DFT results

| Crystal | Space group | Functional | Volume of the conventional unit cell (hexagonal axes) [Å³] | Number of formula units Z |
|---|---|---|---|---|
| rhombohedral CsGeBr3 | R3m | rVV10 | 528.9 | 3 |
| CuNbSe3 | R-3, #148 | PBEsol | 591.5 | 6 |